Computed values

Calculations on Pt1 S1 Se2 Y4 in P2/m with r²SCAN (remark: metallic, and in good metals electrons carry most of the heat) yield a bulk-to-shear modulus ratio of 1.83, a vl of 4.48 km/s, a shear-wave speed cs of 2.52 km/s, an average sound velocity of 2.81 km/s, a TD of 291 K and a minimum lattice thermal conductivity κ_min of 0.64 W/mK.
With GGA-PBEsol, we obtain for Pd6SnSb (palladium tin antimonide) in P4/mmm a modulus of rigidity of 61 GPa and a Young's modulus E of 165 GPa.
Calculations on the Ba-Au-Zn-Al compound Ba2Au4Zn3Al in P-4m2 with r²SCAN yield an intraband plasma frequency of 3.92 eV, a vF,rms of 5.48 ×10⁵ m/s, a resistivity–mean free path product (ρλ) of 18.9 ×10⁻¹⁶ Ω m², a min. plasma freq. of 3.27 eV, a Drude plasma energy (maximum over directions) of 4.21 eV and a resistivity × MFP along the best axis of 16.4 ×10⁻¹⁶ Ω m².
With r²SCAN, we obtain for magnesium sulfide in R3m (at T = 300 K) a cutoff frequency for 50% of the phonon heat transport of 96 cm-1 and a cutoff frequency for 90% of the phonon heat transport of 182 cm-1.